Calculated properties

Formula & Symmetry & Case & Functional & Remark & Result & expt. \\
\hline
Y5RuIn4 & P4/mmm & - & DFT (r2SCAN) & - & maximum ρλ over the transport axes 29.0 ×10⁻¹⁶ Ω m² & - \\
La$_3$Pd$_4$Zn$_7$ & C2/m, no. 12 & - & DFT (r2SCAN) & - & shear modulus of elasticity 22.5 GPa; E 62.2 GPa; transverse contraction ratio 0.38; density 8.06 g cm⁻³; modulus of hydrostatic compression 88.2 GPa; universal anisotropic index 0.68 & - \\
CaLaNO & R3m, no. 160 & - & DFT (r2SCAN) & - & K$_0$ 111 GPa & - \\
AgNa$_4$O$_8$Pd$_3$ & C2/m, no. 12 & - & DFT (r2SCAN) & - & mean-field ordering temperature 100 K; θ$_{CW}$ -85 K & - \\
Ag$_3$HfNaS$_4$ & P-43m, no. 215 & - & DFT (r2SCAN) & - & lowest q = 0 optical phonon frequency ν$_{opt}$ (minus sign if imaginary) 35.23 cm⁻¹; average electronic part of the relative permittivity 4.635; n$_∞$ (orientational average) 2.153; refractive index difference n$_e$ − n$_o$ 0.000 & - \\
BrCaO$_2$Tl & P2$_1$/m, no. 11 & - & DFT (r2SCAN) & - & energy above the convex hull 24 meV per atom; atomisation energy per atom 3.95 eV atom⁻¹; density 5.28 g cm⁻³; energy of formation including the spin-orbit interaction -1.700 eV atom⁻¹ & - \\
AgBi$_2$In$_3$ & Cmcm, no. 63 & - & r2SCAN+rVV10 & - & electronic DOS at the Fermi energy 0.36 per eV per atom & - \\
FMgSbSr & P4/nmm, no. 129 & point defect $\mathrm{O_{Sb}}$, in the growth that favours it most & r2SCAN with HSE06 band edges & - & formation energy for E$_F$ in the middle of the band gap 1.31 eV & - \\
InAl3BP5 & R3m & - & DFT (PBEsol) & - & strong-absorption onset (α = 10 μm⁻¹) 2.776 eV; optical reflectance for 589 nm light 32.71 %; refractive index n (λ = 589 nm) 3.667; absorption index k at 589 nm 0.137; refractive index n (λ = 193 nm) 1.322; absorption index k at 193 nm 2.765 & - \\
Rb2ZrSiO5 & Pnma & - & DFT (r2SCAN) & - & energy above the convex hull 0.0 meV per atom; atomisation energy per atom 5.84 eV atom⁻¹; density 4.71 g cm⁻³ & - \\
AlLuO3 & P-6m2 & - & DFT (PBEsol) & - & lowest q = 0 optical phonon frequency ν$_{opt}$ (minus sign if imaginary) 138.4 cm⁻¹; average electronic part of the relative permittivity 3.375; n$_∞$ (orientational average) 1.837; refractive index difference n$_e$ − n$_o$ 0.225 & AlLuO3 (Pnma): refractive index 1.94 (single crystal, at 365 nm, Ce-activated) \\
P$_2$PuS$_6$ & P4$_2$/m, no. 84 & - & r2SCAN+rVV10 & - & elastic constant C$_{11}$ 37.8 GPa; elastic constant C$_{12}$ 4.1 GPa; elastic constant C$_{13}$ 17.8 GPa; elastic constant C$_{33}$ 81.1 GPa; elastic constant C$_{44}$ 14.7 GPa; elastic constant C$_{66}$ 3.8 GPa & - \\
CaGd$_2$O$_4$ & Cmcm, no. 63 & - & DFT (r2SCAN) & - & antiferromagnetic-to-paramagnetic transition temperature 3.9 K; mean-field ordering temperature 13 K; θ$_{CW}$ -9.9 K; magnon energy bandwidth 1.1 meV; maximum spin-wave velocity 0.30 km/s; velocity of the slowest spin waves 0.10 km/s & - \\
Sr2Ni4ZnAs3 & P-4m2 & - & DFT (r2SCAN) & - & elastic constant C$_{11}$ 175 GPa; elastic constant C$_{12}$ 43.7 GPa; elastic constant C$_{13}$ 78.6 GPa; elastic constant C$_{33}$ 151 GPa; elastic constant C$_{44}$ 56.0 GPa; elastic constant C$_{66}$ 32.8 GPa & - \\
Ag$_2$BeS$_4$Sn & I-4, no. 82 & point defect $\mathrm{Sn_{Ag}}$, site 2c at 0 0.5 0.25 & hybrid DFT (HSE06) & - & triple donor level (2+/3+) above E$_v$ 0.22 eV; triple donor level (2+/3+) below E$_c$ 1.85 eV; double donor level (+/2+) above E$_v$ 0.34 eV; double donor level (+/2+) below E$_c$ 1.73 eV; transition level (-/+) above E$_v$ 1.90 eV; transition level (-/+) below E$_c$ 0.17 eV & - \\
Co$_2$MnMo & Fm-3m, no. 225 & - & DFT (r2SCAN) & - & density 8.81 g cm⁻³; E$_{compound}$ − E$_{competing}$ phases 47 meV per atom; atomisation energy per atom 4.64 eV atom⁻¹; total density of states (TDOS) at E$_F$ 0.30 per eV per atom & - \\
PtSbSe$_4$ & C2/m, no. 12 & 121Sb Mössbauer spectrum & r2SCAN+rVV10 & - & Sb Mössbauer shift δ (w.r.t. InSb) -3.88 mm/s; Sb Mössbauer quadrupole coupling constant e²qQ -2.42 mm/s; electric field gradient V$_{zz}$ at Sb 5.52 ×10²¹ V/m²; EFG asymmetry (Sb) 0.41 & - \\
Cl$_2$F$_{16}$O$_8$Pb$_9$ & R-3, no. 148 & - & r2SCAN+rVV10 & - & electric field gradient V$_{zz}$ at Cl 0.46 ×10²¹ V/m²; EFG asymmetry (Cl) 0.00; unsigned quadrupole coupling constant (QCC) of Cl 0.915 MHz; max. NQR freq. (Cl) 0.458 MHz & - \\
BNiO$_4$Y & P2$_1$/c, no. 14 & - & r2SCAN+U & - & formation energy -2.74 eV atom⁻¹ & - \\
BaSrMg2Si2 & P4mm & - & hybrid DFT (HSE06) & - & theoretical E$_{gap}$ 0.00 eV & - \\
monoclinic hafnium dioxide & - & $\mathrm{Li_{i}}$-$\mathrm{N_{O}}$ associate & hybrid DFT (HSE06) & N_O–Li_i(+5) may not be converged & metastable transition level (4+/5+) above E$_v$ 1.38 eV; metastable transition level (4+/5+) below E$_c$ 4.31 eV & - \\
BaMgSi(100) & P4/nmm, no. 129 & terminated by half a plane of BaMgSi over BaMgSi & DFT (r2SCAN) & - & E$_{vac}$ − E$_F$ 2.46 eV & - \\
MgGe2O5 & P-1 & electrons & HSE06 with spin–orbit coupling & - & S at carrier concentration 1e+18 cm⁻³ and T = 600 K -444 uV/K; S at carrier concentration 1e+19 cm⁻³ and T = 600 K -251 uV/K; S at carrier concentration 1e+20 cm⁻³ and T = 600 K -92 uV/K & - \\
As$_3$O$_9$Ru & P-1, no. 2 & - & DFT (r2SCAN) & - & pressure derivative of the band gap 10.3 meV/GPa; theoretical hydrostatic deformation potential of the gap (dE_g/dlnV) -0.17 eV; theoretical V(∂E$_g$^dir/∂V) 0.03 eV; volume scaling exponent of the magnetic moment 0.04; modulus of hydrostatic compression 17.1 GPa & - \\
BaO$_7$Rb$_2$Ta$_2$ & I4/mmm, no. 139 & - & DFT (r2SCAN) & - & elastic constant C$_{11}$ 279 GPa; elastic constant C$_{12}$ 60.6 GPa; elastic constant C$_{13}$ 41.7 GPa; elastic constant C$_{33}$ 113 GPa; elastic constant C$_{44}$ 24.9 GPa; elastic constant C$_{66}$ 88.1 GPa & - \\
InN$_3$Sc$_4$ & P6$_3$/mmc, no. 194 & - & DFT (r2SCAN) & - & electric field gradient V$_{zz}$ at In -28.6 ×10²¹ V/m²; EFG asymmetry (In) 0.00; unsigned quadrupole coupling constant (QCC) of In 534 MHz; max. NQR freq. (In) 89.0 MHz & - \\
Pr2Sn2O5S2 & I4/mmm & on the lattice of Pr2Ti2O5S2 & DFT (r2SCAN) & - & maximum local spin moment 1.848 μB & - \\
CoGaNSr$_2$ & P4/mmm, no. 123 & - & DFT (r2SCAN) & - & electronic DOS at the Fermi energy 0.39 per eV per atom & - \\
RhScSi$_2$ & Pnma, no. 62 & - & r2SCAN with spin–orbit coupling & The undoped crystal's own electrons and holes change the coefficient by 10 μV/K or more up to 10²¹ per cm³ at 300 K, up to 10²¹ at 600 K and up to 10²¹ at 900 K, and the second set's often at heavier doping and lower temperature too. Those values hang on the overlap, and on giving electrons and holes the same relaxation time. HSE06 gives these bands no gap & Seebeck coefficient at zero doping and 300 K with 1/τ(E) ∝ DOS(E) -4 uV/K; Seebeck coefficient at zero doping and 600 K with 1/τ(E) ∝ DOS(E) 12 uV/K; Seebeck coefficient at zero doping and 900 K with 1/τ(E) ∝ DOS(E) 19 uV/K & - \\
Ge$_2$N$_4$Si & Imma, no. 74 & -2.25% biaxial strain in the (001) plane, other dimensions held & hybrid DFT (HSE06) & - & theoretical E$_{gap}$ 3.76 eV & - \\
CrPZr & I4/mmm, no. 139 & - & DFT (r2SCAN) & - & interband ε$_2$ at 3 eV 15; interband ε$_2$ at 5 eV 12 & - \\
amorphous 75.8TiO$_2$·24.2Al$_2$O$_3$ & - & - & r2SCAN+rVV10 & a learned potential made the glass & harmonic vibrational heat capacity per unit mass at 100 K 0.228 kJ/(kg K); harmonic vibrational heat capacity per unit mass at 150 K 0.388 kJ/(kg K); harmonic vibrational heat capacity per unit mass at 200 K 0.523 kJ/(kg K); harmonic vibrational heat capacity per unit mass at 250 K 0.628 kJ/(kg K); harmonic vibrational heat capacity per unit mass at room temperature 0.708 kJ/(kg K); harmonic vibrational heat capacity per unit mass at 400 K 0.814 kJ/(kg K) & - \\